| crystal | space group | theory | alloy formation enthalpy from the I4/mmm parent compounds La2TiN2S2 and La2TiN2Te2 [meV atom⁻¹] |
|---|---|---|---|
| Ti2La4N4Te3S | Amm2, orthorhombic | GGA-PBEsol | 17.38 |